formula; space group; theory; total magnetic moment [μB per formula unit]
MgHg3Se4; I-42m; r2SCAN+rVV10; 0.00